Simulation summary

HSE run on TlTaS₃ (Pnma) finished: unit cell volume = 483.0 Å³, number of atoms in the cell = 20, volume per atom = 24.15 Å³
r2SCAN, at 300 K with vibrations run on fcc calcium finished: unit cell volume (4 atoms) = 175.7 Å³
r2SCAN+U run on CuMgVO₄ (Cmcm) finished: unit cell volume = 309.4 Å³, number of formula units Z = 4, volume per atom = 11.05 Å³
PET-OMat-S (machine-learned potential) run on Ag₂As₂S₃Te₃ (Cm) finished: unit cell volume = 549.8 Å³, number of formula units Z = 2, volume per atom = 27.49 Å³
PET-OMat-S (machine-learned potential) run on Fe₃Ni₅ (P2/m) finished: unit cell volume = 83.61 Å³, number of atoms in the cell = 8
optB88-vdW run on rutile NiF2 (P42/mnm) finished: unit cell volume = 67.56 Å³, number of formula units Z = 2
GGA-PBEsol run on HfV₂As (Cmcm) finished: unit cell volume (16 atoms) = 248.2 Å³
PBE+D3(BJ) run on Hg2TeO3 (Pma2) finished: unit cell volume (Z = 2) = 240.4 Å³
GGA-PBE run on HfW₂TiO₈ (Cmm2) finished: unit cell volume = 279.8 Å³, number of atoms in the cell = 24, volume per atom = 11.66 Å³
PET-OMAD-S (machine-learned potential) run on ScGa2AlN4 (P-42m) finished: unit cell volume = 94.67 Å³, number of formula units Z = 1
GGA-PBE run on K₂AgIn₃Se₆ (C2/c) finished: unit cell volume = 3055 Å³, number of formula units Z = 8
r²SCAN run on Zr2PtZn (Fm-3m) finished: unit cell volume = 297.9 Å³, number of formula units Z = 4